DFT results

According to MACE-MPA-0 (machine-learned potential), FeSi-type osmium monosilicide (space group P213) has a volume of the unit cell of 107.6 Å³ and a number of formula units Z of 4.
At the PET-MAD-S 1.6 (machine-learned potential) level, Si6C3SnGe2 (space group Fmm2) shows a conventional cell volume of 816.7 Å³ and a number of formula units Z of 4.
At the SevenNet-l3i5 (machine-learned potential) level, Rh3Zn (space group P63/mmc) shows a unit cell volume of 113.7 Å³ and a number of atoms in the cell of 8.
According to r2SCAN0, Ba24Sr11GaO36 (space group Pm) has a cell volume V (Z = 1) of 1416 Å³.
At the r2SCAN level, Ca3PBrI2 (space group Pm) shows a unit cell volume of 272.3 Å³, a number of formula units Z of 1 and a volume per atom of 38.90 Å³.
At the r2SCAN level, Al7RuW12O48 (space group P1) shows a unit cell volume of 1058 Å³ and a number of atoms in the cell of 68.
According to PET-MAD-S 1.6+D3(BJ) (machine-learned potential), ScHSSe (space group Cmc21) has a cell volume (Z = 4) of 346.6 Å³.
At the HSE06 level, TiSi3Ge4 (space group Pm) shows a unit-cell volume of 162.2 Å³, a number of atoms in the cell of 8 and a volume per atom of 20.28 Å³.
According to HISS, HfPd2In (space group Fm-3m) has a unit cell volume (16 atoms) of 279.9 Å³.
According to PBEsol, Na2AgCl3 (space group Immm) has a conventional cell volume of 255.5 Å³ and a number of formula units Z of 2.
At the LDA level, scandium(III) selenide (space group C2/c) shows a volume of the unit cell (Z = 4) of 447.9 Å³.
According to r2SCAN, Mg6Ga3SiGe2 (space group C2) has a cell volume (24 atoms) of 468.3 Å³.
At the r2SCAN level, La2CrNiO6 (space group R-3) shows a unit cell volume (hexagonal axes) of 349.2 Å³ and a number of atoms in the cell of 30.
At the PET-MAD-S 1.6 (machine-learned potential) level, Hf3ZrN4 (space group C2/m) shows a cell volume V (16 atoms) of 188.2 Å³.
According to r2SCAN, PaPdGa4Sb (space group P4/mmm) has a unit cell volume of 137.0 Å³ and a number of atoms in the cell of 7.
According to r2SCAN, TaFePt6 (space group P4/mmm) has a volume of the unit cell of 121.7 Å³ and a number of formula units Z of 1.
According to PBE, SnGeSi4N8 (space group R3m) has a volume of the unit cell (hexagonal axes) of 401.8 Å³, a number of formula units Z of 3 and a volume per atom of 9.567 Å³.
According to PET-OMat-S (machine-learned potential), CrPd3Au (space group C2/c) (remark: not the ground state) has a unit cell volume (20 atoms) of 312.4 Å³.
At the PET-MAD-S 1.6 (machine-learned potential) level, ruthenium diselenide (space group Pnnm) shows a unit cell volume (6 atoms) of 110.5 Å³.
According to HISS, Ti4CoNiAl5 (space group Pm) has a conventional cell volume (11 atoms) of 165.3 Å³.
At the PET-OMat-S (machine-learned potential) level, Rh2CoAl3 (space group P4/mmm) shows a cell volume V (Z = 1) of 77.41 Å³ and a volume per atom of 12.90 Å³.
At the PBEsol level, Nd3InN (space group Pm-3m) shows a volume of the unit cell of 116.4 Å³ and a number of atoms in the cell of 5.
At the r2SCAN+rVV10 level, PbAl2ZrO6 (space group R32) shows a unit cell volume (hexagonal axes, 30 atoms) of 311.3 Å³ and a volume per atom of 10.38 Å³.
According to LDA, TiTaWAl (space group F-43m) has a volume of the unit cell of 250.8 Å³ and a number of formula units Z of 4.